Computed values

| compound | space group | theory | remark | result |
|---|---|---|---|---|
| Ag3PSe4 | Pmn21, no. 31 | r2SCAN with spin–orbit coupling | The undoped crystal's own electrons and holes change the coefficient by 10 μV/K or more up to 10¹⁹ per cm³ at 900 K, and the second set's often at heavier doping and lower temperature too. Those values hang on the gap, and on giving electrons and holes the same relaxation time. r2SCAN usually makes a gap too narrow. HSE06 gives these bands a gap of 1.40 eV | S_undoped(600 K) -493 uV/K; S_undoped(900 K) -341 uV/K |
| Sn3S4 | C2/m, no. 12 | r2SCAN with spin–orbit coupling | The undoped crystal's own electrons and holes change the coefficient by 10 μV/K or more up to 10¹⁸ per cm³ at 600 K and up to 10¹⁹ at 900 K, and the second set's often at heavier doping and lower temperature too. Those values, of which some even have their sign reversed, hang on the gap, and on giving electrons and holes the same relaxation time. r2SCAN usually makes a gap too narrow. HSE06 gives these bands a gap of 0.73 eV | S_undoped(300 K) -230 uV/K; S_undoped(600 K) -160 uV/K; S_undoped(900 K) -134 uV/K |
| BeCu2SiS4 | I-42m, no. 121 | r2SCAN with spin–orbit coupling | - | S_undoped(900 K) -382 uV/K |
| YSe2 | P21/c, no. 14 | r2SCAN with spin–orbit coupling | The undoped crystal's own electrons and holes change the coefficient by 10 μV/K or more up to 10¹⁹ per cm³ at 600 K and up to 10¹⁹ at 900 K, and the second set's often at heavier doping and lower temperature too. Those values hang on the gap, and on giving electrons and holes the same relaxation time. r2SCAN usually makes a gap too narrow. HSE06 gives these bands a gap of 0.54 eV | intrinsic S(300 K) along the σ_max axis 468 uV/K; intrinsic S(600 K) along the σ_max axis 308 uV/K; intrinsic S(900 K) along the σ_max axis 262 uV/K; intrinsic Seebeck coefficient along the second most conductive axis at 300 K 290 uV/K; intrinsic Seebeck coefficient along the second most conductive axis at 600 K 191 uV/K; intrinsic Seebeck coefficient along the second most conductive axis at 900 K 154 uV/K |
| InBiS3 | P21/m, no. 11 | r2SCAN with spin–orbit coupling | The undoped crystal's own electrons and holes change the coefficient by 10 μV/K or more up to 10¹⁸ per cm³ at 900 K, and the second set's often at heavier doping and lower temperature too. Those values hang on the gap, and on giving electrons and holes the same relaxation time. r2SCAN usually makes a gap too narrow. HSE06 gives these bands a gap of 1.39 eV | intrinsic S(600 K) along the σ_max axis -464 uV/K; intrinsic S(900 K) along the σ_max axis -286 uV/K; intrinsic Seebeck coefficient along the second most conductive axis at 600 K -103 uV/K; intrinsic Seebeck coefficient along the second most conductive axis at 900 K 18 uV/K; undoped Seebeck coefficient along the third-best conducting direction at 900 K 158 uV/K |
| CdBaSbF | P4/nmm, no. 129 | HSE06 with spin–orbit coupling | - | S_undoped(600 K) -231 uV/K; S_undoped(900 K) -174 uV/K |
| Tl4GeS4 | Cc, no. 9 | r2SCAN with spin–orbit coupling | - | intrinsic S(900 K) along the σ_max axis 30 uV/K; intrinsic Seebeck coefficient along the second most conductive axis at 900 K -694 uV/K; undoped Seebeck coefficient along the third-best conducting direction at 900 K -464 uV/K |
| Al2Ru3Si3 | P-1, no. 2 | HSE06 with spin–orbit coupling | - | undoped Seebeck coefficient along the third-best conducting direction at 300 K 748 uV/K; undoped Seebeck coefficient along the third-best conducting direction at 600 K 447 uV/K; undoped Seebeck coefficient along the third-best conducting direction at 900 K 301 uV/K |
| Ca4SbPO | I4mm, no. 107 | HSE06 with spin–orbit coupling | - | S_undoped(900 K) -264 uV/K |
| cubic TlI | - | r2SCAN with spin–orbit coupling | The undoped crystal's own electrons and holes change the coefficient by 10 μV/K or more up to 10¹⁸ per cm³ at 900 K, and the second set's often at heavier doping and lower temperature too. Those values hang on the gap, and on giving electrons and holes the same relaxation time. r2SCAN usually makes a gap too narrow. HSE06 gives these bands a gap of 1.26 eV | S_undoped(600 K) -306 uV/K; S_undoped(900 K) -193 uV/K |
| MoAlB MAB phase | Cmcm | HSE06 with spin–orbit coupling | - | S_undoped(300 K) -11 uV/K; S_undoped(600 K) -18 uV/K; S_undoped(900 K) -18 uV/K |
| Ag2Sc2ZrS6 | P-31m | HSE06 with spin–orbit coupling | - | S_undoped(900 K) 158 uV/K |
| SnHgAg2S4 | Pmn21, no. 31 | r2SCAN with spin–orbit coupling | The undoped crystal's own electrons and holes change the coefficient by 10 μV/K or more up to 10¹⁹ per cm³ at 600 K and up to 10¹⁹ at 900 K, and the second set's often at heavier doping and lower temperature too. Those values, of which some even have their sign reversed, hang on the gap, and on giving electrons and holes the same relaxation time. r2SCAN usually makes a gap too narrow. HSE06 gives these bands a gap of 1.04 eV | undoped a-axis Seebeck coefficient at 300 K -303 uV/K; undoped a-axis Seebeck coefficient at 600 K -184 uV/K; undoped a-axis Seebeck coefficient at 900 K -133 uV/K; thermoelectric power of the undoped crystal parallel to the b axis at 300 K -593 uV/K; thermoelectric power of the undoped crystal parallel to the b axis at 600 K -313 uV/K; thermoelectric power of the undoped crystal parallel to the b axis at 900 K -224 uV/K |
| Fe2P-type Pt2Ge | P-62m | HSE06 with spin–orbit coupling | - | undoped a-axis Seebeck coefficient at 300 K 1 uV/K; undoped a-axis Seebeck coefficient at 600 K 3 uV/K; undoped a-axis Seebeck coefficient at 900 K 4 uV/K; intrinsic Seebeck coefficient along the c axis at 300 K 3 uV/K; intrinsic Seebeck coefficient along the c axis at 600 K 7 uV/K; intrinsic Seebeck coefficient along the c axis at 900 K 12 uV/K |
| MgAg2GeO4 | I-4, no. 82 | r2SCAN with spin–orbit coupling | The undoped crystal's own electrons and holes change the coefficient by 10 μV/K or more up to 10¹⁸ per cm³ at 600 K and up to 10²⁰ at 900 K, and the second set's often at heavier doping and lower temperature too. Those values, of which some even have their sign reversed, hang on the gap, and on giving electrons and holes the same relaxation time. r2SCAN usually makes a gap too narrow. HSE06 gives these bands a gap of 1.93 eV | undoped a-axis Seebeck coefficient at 600 K -487 uV/K; undoped a-axis Seebeck coefficient at 900 K -344 uV/K; intrinsic Seebeck coefficient along the c axis at 600 K -626 uV/K; intrinsic Seebeck coefficient along the c axis at 900 K -418 uV/K |
| Tm2CdGe2 | P4/mbm | r2SCAN with spin–orbit coupling | The undoped crystal's own electrons and holes change the coefficient by 10 μV/K or more up to 10²¹ per cm³ at 300 K, up to 10²¹ at 600 K and up to 10²¹ at 900 K, and the second set's often at heavier doping and lower temperature too. Those values, of which some even have their sign reversed, hang on the overlap, and on giving electrons and holes the same relaxation time. r2SCAN can close a real gap. In the DFT code and without spin-orbit coupling, HSE06 gives these bands no gap | undoped a-axis Seebeck coefficient at 300 K 6 uV/K; undoped a-axis Seebeck coefficient at 600 K 16 uV/K; undoped a-axis Seebeck coefficient at 900 K 26 uV/K; intrinsic Seebeck coefficient along the c axis at 300 K -10 uV/K; intrinsic Seebeck coefficient along the c axis at 600 K -15 uV/K; intrinsic Seebeck coefficient along the c axis at 900 K -19 uV/K |
| MgBi4O8 | P-1, no. 2 | HSE06 with spin–orbit coupling | - | S_undoped(900 K) -458 uV/K |
| Mg2BaLi2Si2 | R-3m, no. 166 | r2SCAN with spin–orbit coupling | The undoped crystal's own electrons and holes change the coefficient by 10 μV/K or more up to 10²⁰ per cm³ at 300 K, up to 10²⁰ at 600 K and up to 10²⁰ at 900 K, and the second set's often at heavier doping and lower temperature too. Those values, of which some even have their sign reversed, hang on the overlap, and on giving electrons and holes the same relaxation time. r2SCAN can close a real gap. HSE06 gives these bands no gap | undoped a-axis Seebeck coefficient at 300 K 13 uV/K; undoped a-axis Seebeck coefficient at 600 K 12 uV/K; undoped a-axis Seebeck coefficient at 900 K 10 uV/K; intrinsic Seebeck coefficient along the c axis at 300 K -87 uV/K; intrinsic Seebeck coefficient along the c axis at 600 K -111 uV/K; intrinsic Seebeck coefficient along the c axis at 900 K -120 uV/K |
| TiAg4Se4 | I-42m, no. 121 | r2SCAN with spin–orbit coupling | The undoped crystal's own electrons and holes change the coefficient by 10 μV/K or more up to 10¹⁸ per cm³ at 900 K, and the second set's often at heavier doping and lower temperature too. Those values hang on the gap, and on giving electrons and holes the same relaxation time. r2SCAN usually makes a gap too narrow | undoped a-axis Seebeck coefficient at 600 K 356 uV/K; undoped a-axis Seebeck coefficient at 900 K 379 uV/K; intrinsic Seebeck coefficient along the c axis at 900 K -52 uV/K |
| BaMg4Si3 | P4/mmm | r2SCAN with spin–orbit coupling | The undoped crystal's own electrons and holes change the coefficient by 10 μV/K or more up to 10²¹ per cm³ at 300 K, up to 10²¹ at 600 K and up to 10²¹ at 900 K, and the second set's often at heavier doping and lower temperature too. Those values hang on the overlap, and on giving electrons and holes the same relaxation time. r2SCAN can close a real gap. HSE06 gives these bands no gap | undoped a-axis Seebeck coefficient at 300 K 18 uV/K; undoped a-axis Seebeck coefficient at 600 K 34 uV/K; undoped a-axis Seebeck coefficient at 900 K 35 uV/K; intrinsic Seebeck coefficient along the c axis at 300 K 51 uV/K; intrinsic Seebeck coefficient along the c axis at 900 K 75 uV/K |
| Sr3PN | Pm-3m, no. 221 | HSE06 with spin–orbit coupling | - | S_undoped(600 K) -190 uV/K; S_undoped(900 K) -146 uV/K |
| RhSb2 | P21/c, no. 14 | r2SCAN with spin–orbit coupling | The undoped crystal's own electrons and holes change the coefficient by 10 μV/K or more up to 10¹⁹ per cm³ at 300 K, up to 10²⁰ at 600 K and up to 10²⁰ at 900 K, and the second set's often at heavier doping and lower temperature too. Those values, of which some even have their sign reversed, hang on the gap, and on giving electrons and holes the same relaxation time. HSE06 gives these bands a gap of 0.14 eV | undoped Seebeck coefficient along the third-best conducting direction at 300 K -58 uV/K; undoped Seebeck coefficient along the third-best conducting direction at 600 K 58 uV/K; undoped Seebeck coefficient along the third-best conducting direction at 900 K 60 uV/K |
| BiAs2S4 | P1 | HSE06 with spin–orbit coupling | - | S_undoped(900 K) -161 uV/K |
| Ir2CaB2 | Fddd, no. 70 | r2SCAN with spin–orbit coupling | The undoped crystal's own electrons and holes change the coefficient by 10 μV/K or more up to 10²¹ per cm³ at 300 K, up to 10²¹ at 600 K and up to 10²¹ at 900 K, and the second set's often at heavier doping and lower temperature too. Those values hang on the overlap, and on giving electrons and holes the same relaxation time. r2SCAN can close a real gap. HSE06 gives these bands no gap | intrinsic Seebeck coefficient along the c axis at 300 K 37 uV/K; intrinsic Seebeck coefficient along the c axis at 600 K 70 uV/K; intrinsic Seebeck coefficient along the c axis at 900 K 88 uV/K |
| MgCa2AsP | Cmc21, no. 36 | r2SCAN with spin–orbit coupling | - | S_undoped(900 K) -456 uV/K |
| Bi2Sr5O2 | P4/mmm, no. 123 | r2SCAN with spin–orbit coupling | The undoped crystal's own electrons and holes change the coefficient by 10 μV/K or more up to 10¹⁸ per cm³ at 600 K and up to 10¹⁹ at 900 K, and the second set's often at heavier doping and lower temperature too. Those values hang on the gap, and on giving electrons and holes the same relaxation time. r2SCAN usually makes a gap too narrow. HSE06 gives these bands a gap of 0.63 eV | undoped a-axis Seebeck coefficient at 300 K 604 uV/K; undoped a-axis Seebeck coefficient at 600 K 336 uV/K; undoped a-axis Seebeck coefficient at 900 K 238 uV/K; intrinsic Seebeck coefficient along the c axis at 300 K -768 uV/K; intrinsic Seebeck coefficient along the c axis at 600 K -424 uV/K; intrinsic Seebeck coefficient along the c axis at 900 K -294 uV/K |
| CuYSrTe2Se | Cmcm, no. 63 | HSE06 with spin–orbit coupling | - | undoped a-axis Seebeck coefficient at 600 K -159 uV/K; undoped a-axis Seebeck coefficient at 900 K -141 uV/K; thermoelectric power of the undoped crystal parallel to the b axis at 900 K 24 uV/K; intrinsic Seebeck coefficient along the c axis at 900 K -91 uV/K |
| SnSrP | P4/nmm, no. 129 | r2SCAN with spin–orbit coupling | The undoped crystal's own electrons and holes change the coefficient by 10 μV/K or more up to 10²¹ per cm³ at 300 K, up to 10²¹ at 600 K and up to 10²¹ at 900 K, and the second set's often at heavier doping and lower temperature too. Those values, of which some even have their sign reversed, hang on the overlap, and on giving electrons and holes the same relaxation time. r2SCAN can close a real gap. HSE06 gives these bands no gap | undoped a-axis Seebeck coefficient at 300 K -3 uV/K; undoped a-axis Seebeck coefficient at 900 K -12 uV/K; intrinsic Seebeck coefficient along the c axis at 300 K 6 uV/K; intrinsic Seebeck coefficient along the c axis at 600 K 12 uV/K; intrinsic Seebeck coefficient along the c axis at 900 K 20 uV/K |
| Cd2Ba2As3 | C2/m, no. 12 | r2SCAN with spin–orbit coupling | The undoped crystal's own electrons and holes change the coefficient by 10 μV/K or more up to 10¹⁹ per cm³ at 600 K and up to 10¹⁹ at 900 K, and the second set's often at heavier doping and lower temperature too. Those values, of which some even have their sign reversed, hang on the gap, and on giving electrons and holes the same relaxation time. r2SCAN usually makes a gap too narrow. HSE06 gives these bands a gap of 0.65 eV | S_undoped(300 K) -86 uV/K; S_undoped(600 K) -38 uV/K; S_undoped(900 K) -25 uV/K |
| ZnSrBaP2 | Cmc21, no. 36 | HSE06 with spin–orbit coupling | - | S_undoped(600 K) -329 uV/K; S_undoped(900 K) -237 uV/K |
| α-Al2BaGe2 | - | r2SCAN with spin–orbit coupling | The undoped crystal's own electrons and holes change the coefficient by 10 μV/K or more up to 10²⁰ per cm³ at 300 K, up to 10²⁰ at 600 K and up to 10²⁰ at 900 K, and the second set's often at heavier doping and lower temperature too. Those values, of which some even have their sign reversed, hang on the overlap, and on giving electrons and holes the same relaxation time. r2SCAN can close a real gap. HSE06 gives these bands no gap | undoped a-axis Seebeck coefficient at 300 K -2 uV/K; undoped a-axis Seebeck coefficient at 600 K 23 uV/K; undoped a-axis Seebeck coefficient at 900 K 52 uV/K; thermoelectric power of the undoped crystal parallel to the b axis at 300 K -18 uV/K; thermoelectric power of the undoped crystal parallel to the b axis at 600 K -64 uV/K; thermoelectric power of the undoped crystal parallel to the b axis at 900 K -83 uV/K |
| SiTe | Cm, no. 8 | r2SCAN with spin–orbit coupling | The undoped crystal's own electrons and holes change the coefficient by 10 μV/K or more up to 10¹⁸ per cm³ at 600 K and up to 10¹⁹ at 900 K, and the second set's often at heavier doping and lower temperature too. Those values, of which some even have their sign reversed, hang on the gap, and on giving electrons and holes the same relaxation time. r2SCAN usually makes a gap too narrow. HSE06 gives these bands a gap of 0.92 eV | intrinsic S(600 K) along the σ_max axis -81 uV/K; intrinsic S(900 K) along the σ_max axis -79 uV/K; intrinsic Seebeck coefficient along the second most conductive axis at 300 K -302 uV/K; intrinsic Seebeck coefficient along the second most conductive axis at 600 K -133 uV/K; intrinsic Seebeck coefficient along the second most conductive axis at 900 K -61 uV/K |